DFT results

crystal & symmetry & system & method & remark & result \\
\hline
PuWC2 & Pnma & - & DFT (r2SCAN) & - & magnetic moment 0.00 μB/atom \\
Zr$_6$Cu$_7$Zn$_{16}$ & Fm-3m & - & DFT (r2SCAN) & - & free-carrier plasma energy without interband screening 2.46 eV; lowest plasmon excitation energy 14.76 eV; −ε$_1$/ε$_2$ at 633 nm 0.20; solar absorptance at zero transmittance 38 %; daylight transmittance of a 10 nm film 23 %; average interband contribution to Im(ε) in the 800–2500 nm range 50 \\
CuScTe$_2$ & C2/m & - & r2SCAN+rVV10 & - & tellurium 5p occupation number per atom 4.7; tellurium 5p band centre (filled states only, valence band top at zero) -3.36 eV \\
zinc-blende AlSb(110) deposited on tetragonal CuGaTe$_2$(110) & - & - & r2SCAN+rVV10 with HSE06 band edges & - & band offset VBM(AlSb) − VBM(CuGaTe$_2$) 0.04 eV; band offset CBM(AlSb) − CBM(CuGaTe$_2$) 0.40 eV \\
MnCrGeO$_6$ & P4$_2$nm & - & r2SCAN+U & - & mean Mn spin moment together with the spin it induces in its surroundings 3 μB; mean Cr spin moment together with the spin it induces in its surroundings 2 μB \\
FeRu$_5$Sn$_6$ & C2/m & - & hybrid DFT (HSE06) & doubtful: it includes the strain energy of another functional's geometry & ΔH$_f$ -0.18 eV atom⁻¹ \\
Ba$_3$ZnON$_2$ & P4/mmm & Ba-on-Zn antisite (Ba$_{Zn}$) & r2SCAN with HSE06 band edges & - & zero-phonon energy for electron capture at a centre of charge +1 0.70 eV; structural relaxation energy after a defect of charge +1 captures an electron 0.38 eV; average phonon energy for electron capture in charge state +1 49 meV; classical barrier height E$_b$ for radiationless electron capture at defect charge +1 0.07 eV \\
ZrNi$_2$Sb & P6$_3$/mmc & - & DFT-PBEsol & - & ρ$_{ph}$(300 K) in the ab plane 41.25 μΩ cm; phonon-limited resistivity along the c axis at 300 K 139.6 μΩ cm; e-ph coupling constant 0.441; 300 K electron mean free path 4.117 nm \\
ZrAg$_2$Zn$_3$ & P4/mmm & - & DFT (r2SCAN) & - & elastic stiffness constant C$_{11}$ 129 GPa; elastic stiffness constant C$_{12}$ 98.2 GPa; elastic stiffness constant C$_{13}$ 97.5 GPa; elastic stiffness constant C$_{33}$ 122 GPa; elastic stiffness constant C$_{44}$ 70.3 GPa; elastic stiffness constant C$_{66}$ 56.0 GPa \\
PrFe4P12 & Im-3 & - & HSEsol & - & polycrystalline shear modulus G 140 GPa; polycrystalline elastic modulus E 334 GPa; isotropic Poisson ratio ν 0.196; elastic stiffness constant C$_{11}$ 382 GPa; elastic stiffness constant C$_{12}$ 84.0 GPa; elastic stiffness constant C$_{13}$ 84.0 GPa \\
Fe$_{12}$GaSi$_3$ & R-3m & - & DFT (r2SCAN) & - & EFG tensor eigenvalue V$_{zz}$ for Ga 0.25 ×10²¹ V/m²; asymmetry parameter of the electric field gradient at Ga 0.00; Ga quadrupolar coupling constant C$_Q$ (absolute value) 1.02 MHz; highest zero-field quadrupole resonance frequency of the Ga nuclei 0.512 MHz \\
CaTiVO$_5$ & C2/c & - & r2SCAN+U & - & E_above_hull 62 meV per atom; ρ 3.69 g cm⁻³ \\
MgZn5CdS7 & Cm & - & DFT (r2SCAN) & - & conduction-band effective mass 0.21 mₑ \\
La$_3$YIr$_2$ & C2/m & - & DFT (r2SCAN) & - & EFG tensor eigenvalue V$_{zz}$ for Y -3.41 ×10²¹ V/m²; asymmetry parameter of the electric field gradient at Y 0.23 \\
CsBaBiCl$_6$ & P-31c & - & r2SCAN+rVV10 & - & Bi–Cl nearest-neighbor distance 2.72 Å; Ba–Cl nearest-neighbor distance 3.07 Å; Cs–Cl nearest-neighbor distance 3.42 Å \\
Ba7Bi8O24 & R32 & - & r2SCAN+rVV10 & - & ρ 7.85 g cm⁻³; signed distance to the hull of all other phases (positive above) 9 meV per atom; cohesive energy (E$_{coh}$) 4.62 eV atom⁻¹; DOS at the Fermi level 0.12 per eV per atom \\